formula; space group; method; remark; E_form [eV atom⁻¹]; measured
Ti2Si; P63/mmc; r²SCAN; -; -0.66; -
Fe2IrAu5; P4/mmm, tetragonal; r²SCAN; -; -0.03; -
LiFe2B2; I4/mmm, tetragonal; SevenNet-l3i5 (machine-learned potential); -; -0.14; -
ordered NbW0.8Mo0.2; P4/mmm, tetragonal; SevenNet-l3i5 (machine-learned potential); -; -0.11; -
Hg3SbBr; R-3c, rhombohedral; r2SCAN+rVV10; -; -0.10; -
CaCo2Ga3; Cmcm, orthorhombic; r²SCAN; -; -0.34; -
SrYCuSe3; P21/m, monoclinic; r²SCAN; -; -1.80; -
NiTeS; P3m1, trigonal; r2SCAN+rVV10; -; -0.28; -
RbIrS2; R-3m, rhombohedral; TPSS; -; -0.33; -
titanium tin carbide MAX phase; P63/mmc, hexagonal; HSEsol; -; -0.87; -
LaAt3; Cmcm, orthorhombic; r2SCAN+D3(BJ)-ATM; doubtful: it includes the strain energy of another functional's geometry; -1.81; -
Ba3GeO5; P4/ncc, tetragonal; HSE; -; -2.56; -
Tm6TeO12; R-3, rhombohedral; r²SCAN; -; -3.50; -
AgAuO2; Pmna; r²SCAN; -; -0.21; -
Rh2CoNiAl4; P4/mmm; MACE-MPA-0 (machine-learned potential); -; -0.85; -
ferruccite (sodium borofluoride); Cmcm, orthorhombic; B3LYP; -; -3.19; formation enthalpy -1774 kJ/mol (single crystal, 298 K)